DFT results

According to r2SCAN, tetragonal SnBaNa<sub>2</sub>S<sub>4</sub> [I-42d] (temperature: 300) has a lattice thermal conductivity along the most conductive direction at room temperature (BTE, r2SCAN) of 1.07 W/m·K, a minimum over directions of the lattice thermal conductivity κ<sub>l</sub> at room temperature from r2SCAN Boltzmann transport of 0.82 W/m·K, a lattice thermal conductivity anisotropy ratio κ<sub>max</sub>/κ<sub>min</sub> at room temperature (BTE, r2SCAN) of 1.32, an average LTC at room temperature excluding isotope scattering, from r2SCAN Boltzmann transport calculations of 0.91 W/m·K, an average frequency-normalised phonon broadening at room temperature at the r2SCAN level of 5.1 % and a proportion of the phonon thermal conductivity due to interband tunnelling at room temperature in r2SCAN of 24 %. According to r2SCAN, RbAsO2 [I-4] (temperature: 300) has a lattice thermal conductivity along the most conductive direction at room temperature (BTE, r2SCAN) of 0.63 W/m·K, a minimum over directions of the lattice thermal conductivity κ<sub>l</sub> at room temperature from r2SCAN Boltzmann transport of 0.62 W/m·K, a lattice thermal conductivity anisotropy ratio κ<sub>max</sub>/κ<sub>min</sub> at room temperature (BTE, r2SCAN) of 1.01 and an average LTC at room temperature excluding isotope scattering, from r2SCAN Boltzmann transport calculations of 0.63 W/m·K. At the r2SCAN level, orthorhombic BeLi<sub>2</sub>O<sub>2</sub> [Pbcn] (temperature: 300) shows a lattice thermal conductivity along the most conductive direction at room temperature (BTE, r2SCAN) of 9.15 W/m·K, an average LTC at room temperature excluding isotope scattering, from r2SCAN Boltzmann transport calculations of 7.59 W/m·K, an average frequency-normalised phonon broadening at room temperature at the r2SCAN level of 3.0 %, a relative weight of four-phonon processes in the scattering of heat-conducting phonons at room temperature (r2SCAN Boltzmann transport) of 13 % and a phonon mean free path at 50% cumulative lattice thermal conductivity at room temperature (BTE, r2SCAN) of 15.5 nm. At the r2SCAN level, trigonal MgAs<sub>2</sub>O<sub>6</sub> [P-31m] (temperature: 300) shows a lattice thermal conductivity along the most conductive direction at room temperature (BTE, r2SCAN) of 24.64 W/m·K, an average LTC at room temperature excluding isotope scattering, from r2SCAN Boltzmann transport calculations of 19.70 W/m·K, a relative weight of four-phonon processes in the scattering of heat-conducting phonons at room temperature (r2SCAN Boltzmann transport) of 4 % and a phonon mean free path at 50% cumulative lattice thermal conductivity at room temperature (BTE, r2SCAN) of 45.3 nm. At the r2SCAN level, ZrCuSiAs-type ZnLaAsO (temperature: 300, grain: 20) shows a lattice thermal conductivity along the most conductive direction at room temperature (BTE, r2SCAN) of 7.63 W/m·K, an average LTC at room temperature excluding isotope scattering, from r2SCAN Boltzmann transport calculations of 6.18 W/m·K, a relative weight of four-phonon processes in the scattering of heat-conducting phonons at room temperature (r2SCAN Boltzmann transport) of 7 % and a phonon mean free path at 50% cumulative lattice thermal conductivity at room temperature (BTE, r2SCAN) of 21.6 nm. According to r2SCAN, CuZn2RhO4 [R-3m] (temperature: 300) has a lattice thermal conductivity along the most conductive direction at room temperature (BTE, r2SCAN) of 34.18 W/m·K, an average LTC at room temperature excluding isotope scattering, from r2SCAN Boltzmann transport calculations of 30.44 W/m·K, a relative weight of four-phonon processes in the scattering of heat-conducting phonons at room temperature (r2SCAN Boltzmann transport) of 10 %, a phonon mean free path at 50% cumulative lattice thermal conductivity at room temperature (BTE, r2SCAN) of 70.7 nm and an increase in κ<sub>L</sub> from natural abundance to isotopically pure at room temperature in r2SCAN of 4.3 %. At the r2SCAN level, BaIn2Te4 [Cccm] (temperature: 300, grain: 50) shows a lattice thermal conductivity along the most conductive direction at room temperature (BTE, r2SCAN) of 1.80 W/m·K, a minimum over directions of the lattice thermal conductivity κ<sub>l</sub> at room temperature from r2SCAN Boltzmann transport of 0.97 W/m·K, a lattice thermal conductivity anisotropy ratio κ<sub>max</sub>/κ<sub>min</sub> at room temperature (BTE, r2SCAN) of 1.85, an average LTC at room temperature excluding isotope scattering, from r2SCAN Boltzmann transport calculations of 1.26 W/m·K, an average frequency-normalised phonon linewidth at room temperature (Boltzmann transport, r2SCAN) of 1.9 % and an off-diagonal fraction κ<sub>OD</sub>/κ<sub>L</sub> at room temperature (BTE, r2SCAN) of 5 %. According to r2SCAN, jadeite (NaAlSi2O6) [C2/c] has a lattice thermal conductivity along the most conductive direction at room temperature (BTE, r2SCAN) of 11.13 W/m·K, a phonon mean free path at 50% cumulative lattice thermal conductivity at room temperature (BTE, r2SCAN) of 32.8 nm, an average LTC at room temperature excluding isotope scattering, from r2SCAN Boltzmann transport calculations of 8.91 W/m·K and a relative weight of four-phonon processes in the scattering of heat-conducting phonons at room temperature (r2SCAN Boltzmann transport) of 10 %. At the r2SCAN level, α-PbO2-type titanium dioxide (temperature: 300) shows a lattice thermal conductivity along the most conductive direction at room temperature (BTE, r2SCAN) of 9.08 W/m·K, a minimum over directions of the lattice thermal conductivity κ<sub>l</sub> at room temperature from r2SCAN Boltzmann transport of 5.62 W/m·K, a lattice thermal conductivity anisotropy ratio κ<sub>max</sub>/κ<sub>min</sub> at room temperature (BTE, r2SCAN) of 1.61, an average LTC at room temperature excluding isotope scattering, from r2SCAN Boltzmann transport calculations of 7.63 W/m·K, an average frequency-normalised phonon broadening at room temperature at the r2SCAN level of 2.8 % and a phonon mean free path at 50% cumulative lattice thermal conductivity at room temperature (BTE, r2SCAN) of 21.2 nm.